DFT results

1. ZrSnS2Se2, sheet, -0.5% biaxial strain in its plane: r2SCAN meta-GGA calculated band gap 0.16 eV
2. orthorhombic Y4SbAs2 (Cmcm, No. 63): r2SCAN+rVV10 PDOS(EF) of yttrium 4d orbitals per eV per atom of Y 0.83, PDOS(EF) of antimony 5s orbitals per eV per atom of Sb 0.006, PDOS(EF) of antimony 5p orbitals per eV per atom of Sb 0.067, PDOS(EF) of arsenic 4s orbitals per eV per atom of As 0.004, PDOS(EF) of arsenic 4p orbitals per eV per atom of As 0.063
3. CrB-type tantalum monoboride (001)/orthorhombic silver metagermanate (011) stack: r2SCAN+rVV10 minimum distance across the interface d_min 1.97 angstrom, interface dipole -1.11 eV
4. rhombohedral MoLi2Br6 (R-3, No. 148): r2SCAN+U+rVV10 hole effective mass in the ab plane 2.2 mₑ, c-axis hole effective mass 1.5 mₑ
5. tetragonal InCdLiF6 (P42nm, No. 102): r2SCAN meta-GGA E(VB) − E(VB−1) 0.00 eV
6. Ca2Cu6P5 (I4/mmm): r2SCAN meta-GGA interband imaginary permittivity ε″ at 3 eV 12, interband imaginary permittivity ε″ at 5 eV 8.6
7. monolayer SnS on Ti3C2Cl2: r2SCAN+rVV10 Wad (unrelaxed) 0.257 J/m^2, height of the monolayer above the substrate surface 3.38 angstrom, work function Φ of the contact 4.54 eV, vacuum-level shift ΔE_vac upon sheet adsorption 0.0348 eV
8. orthorhombic O2ZrF5 (Cmmm, No. 65): r2SCAN+rVV10 conduction-band effective mass along b 1.3 mₑ, electron effective mass along the c axis 7.5 mₑ, electron effective mass along the a axis 26 mₑ
9. TlSeS2 (P1): r2SCAN+rVV10 shortest S–S distance 2.04 angstrom, Se–S nearest-neighbor distance 2.22 angstrom, Tl–S nearest-neighbor distance 3.04 angstrom, Tl–Se nearest-neighbor distance 3.06 angstrom
10. WTaSi, (010) thin film, t_film ≈ 9 Å, surface ∥ parent {100}_tet: DFT (PBEsol) density of states within about 0.2 eV of the Fermi energy 0.887 states/eV per atom
11. orthorhombic Ga8Rh3Ho3 (Immm, No. 71): r2SCAN meta-GGA interband imaginary permittivity ε″ at 3 eV 18, interband imaginary permittivity ε″ at 5 eV 9.0
12. (010)-oriented orthorhombic Sn2Zn2SbP3 surface (P2221, No. 17): r2SCAN meta-GGA surface ionization potential (IP) 5.02 eV